Simulation summary

SevenNet-l3i5 (machine-learned potential) gives CdPb3STe3 (No. 47) a cell volume (8 atoms) of 253.0 Å³ and a volume per atom of 31.62 Å³.

r²SCAN gives In3PbRu2 (No. 53) a cell volume of 259.8 Å³ and a number of atoms in the cell of 12.